Calculated properties

Pb3CdS2Te2 (Cmm2, orthorhombic) by DFT (r2SCAN) -> volume of the conventional unit cell 475.2 Å³, number of formula units Z 2, volume per atom 29.70 Å³
stannite-type ZnCu2GeTe4 by PET-MAD-S 1.6 (machine-learned potential) -> unit cell volume (Z = 2) 436.4 Å³
Sn2In3Ni3 (Pmm2, orthorhombic) by DFT-PBEsol -> unit-cell volume 157.4 Å³, number of formula units Z 1
rock-salt LaS (Fm-3m) by DFT-PBE -> volume of the conventional unit cell 204.9 Å³, number of formula units Z 4
VSc2AsO8 (Amm2, orthorhombic) by DFT (r2SCAN) -> volume of the unit cell 311.3 Å³, number of formula units Z 2
PtRbSi (Cmce, orthorhombic) by DFT (r2SCAN) -> cell volume 697.2 Å³, number of formula units Z 8, volume per atom 29.05 Å³
AlCuNiNb (F-43m, cubic) by r2SCAN-L -> unit-cell volume 218.0 Å³, number of atoms in the cell 16
InPtZrLi (F-43m, cubic) by DFT (r2SCAN) -> unit cell volume 275.7 Å³, number of atoms in the cell 16
Ba4B11O20F (Cmc21, orthorhombic) by r2SCANh -> unit cell volume 1738 Å³, number of atoms in the cell 144
MoWS4 (Cc, monoclinic) by GFN1-xTB (tight binding) (remark: doubtful: it relaxed to a cell whose proportions differ from the given one's by over 8%) -> unit cell volume 412.1 Å³, number of formula units Z 4, volume per atom 17.17 Å³
AsIO6 (R3, rhombohedral) by r2SCAN+rVV10 -> cell volume (hexagonal axes, 24 atoms) 300.5 Å³
CaTiCl5 (C2/c) by hybrid DFT (HSE06) -> volume of the unit cell 762.8 Å³, number of atoms in the cell 28
In2WN2 (P-3m1) by DFT (r2SCAN) -> conventional cell volume (5 atoms) 79.30 Å³
C18H30Cl2O2P2PtS2 (P-1, triclinic) by r2SCAN+rVV10 -> conventional cell volume 558.6 Å³, number of atoms in the cell 57
NbReS4 (P-6m2) by rev-vdW-DF2 -> cell volume V (6 atoms) 110.0 Å³
Y3PS2 (P-3m1, trigonal) by r2SCAN+D3(BJ) -> conventional cell volume (6 atoms) 128.4 Å³
Mo2Hf4CN5 (P-3m1, trigonal) by DFT (r2SCAN) -> unit cell volume 133.7 Å³, number of formula units Z 1
SnZrMg4O8 (P2/m, monoclinic) by SOGGA -> unit cell volume (14 atoms) 157.2 Å³
Fe2USi2 (I4/mmm, tetragonal) by DFT (r2SCAN) (remark: doubtful) -> unit cell volume 145.4 Å³, number of atoms in the cell 10
H2SI2 (P21/c, monoclinic) by r2SCAN+rVV10 -> unit cell volume 523.4 Å³, number of formula units Z 4
MoLiO3 (Pnma, orthorhombic) by DFT-PBEsol -> unit cell volume (Z = 4) 204.0 Å³, volume per atom 10.20 Å³
Cu2ZnSnSe4 (CZTSe) (Amm2, orthorhombic) by DFT (r2SCAN) -> volume of the conventional unit cell 370.7 Å³, number of formula units Z 2, volume per atom 23.17 Å³
KC2N2I (C2/m, monoclinic) by PET-OMAD-S (machine-learned potential) -> unit cell volume (12 atoms) 301.2 Å³, volume per atom 25.10 Å³
Ag2CdSiS3Te (Cm) by r2SCAN+SOC -> cell volume 387.0 Å³, number of atoms in the cell 16